Task: estimate the r2SCAN+rVV10 shifted to the HSE06 gap result for In2TeSe2 (I41md).
Answer: theoretical absorption onset relative to the band gap 0.04 eV, optical absorption edge at 10 μm⁻¹ (direct transitions only) 3.04 eV, direct absorption coefficient at 589 nm 0.00 per μm and ideal solar cell efficiency for a 0.5 μm thick absorber with direct absorption only 16.7 %

Q: What does r2SCAN+U give for ZrFeF6 (P-1)?
A: The E above hull is 20 meV atom⁻¹ and the density ρ is 3.48 g/cc.

Q: What does HSE06+SOC give for electrons in K3VO3S (P21/m) (remark: The electrons are so heavy that they may hop rather than move in bands, which the calculation assumes)?
A: The (S²σ/τ)_max at T = 300 K is 11 ×10¹⁰ W/(m K² s), the (S²σ/τ)_max at T = 600 K is 11 ×10¹⁰ W/(m K² s) and the (S²σ/τ)_max at T = 900 K is 9.6 ×10¹⁰ W/(m K² s).

Task: estimate the r2SCAN+rVV10 result for AlGa3N4(010) [wurtzite (11-20)] with an AuSn4(001) overlayer.
Answer: shortest nearest-neighbor distance across the interface 2.18 Å and interface dipole barrier -0.05 eV

Task: estimate the r2SCAN+rVV10 result for a self-trapped hole in HgGa4Sb4Te (R3m) (remark: no self-trapped carrier was found).
Answer: polaron self-trapping energy 0.00 eV

Q: What does r2SCAN give for PbHfO3 (Pbam) (on the r2SCAN+rVV10 structure) (remark: of the electrons alone, at long wavelengths)?
A: The index of refraction is 2.36 and the Δn is 0.0398.

Task: estimate the r2SCAN+U result for Mg3Cr2O8 (C2221).
Answer: elastic constant C11 203 GPa, elastic constant C12 71.0 GPa, elastic constant C13 73.6 GPa, elastic constant C22 228 GPa, elastic constant C23 80.7 GPa and elastic constant C33 205 GPa

Task: estimate the r2SCAN+rVV10 result for amorphous Al62P25Na13 oxide (remark: a learned potential made the glass; this method failed its lab check; its conductivities tend to be low).
Answer: 100 K thermal conductivity by the Allen-Feldman (AF) method 0.451 W/m·K, 150 K thermal conductivity by the Allen-Feldman (AF) method 0.642 W/m·K, 200 K thermal conductivity by the Allen-Feldman (AF) method 0.779 W/m·K, 250 K thermal conductivity by the Allen-Feldman (AF) method 0.878 W/m·K, 400 K thermal conductivity by the Allen-Feldman (AF) method 1.04 W/m·K and 500 K thermal conductivity by the Allen-Feldman (AF) method 1.10 W/m·K